1. Co2Pt [C2/m, No. 12]: r2SCAN meta-GGA local magnetic moment on Pt 0.36 μB